Computed values

| Compound | Symmetry | Theory | Remark | Mixing energy relative to BaAuAgGe2 and BaAuAgSn2 in the I-4m2 structure [meV atom⁻¹] |
|---|---|---|---|---|
| BaAuAgSnGe | C2 | DFT (PBEsol) | doubtful: the cell and its end members may not have kept one structure | 6.624 |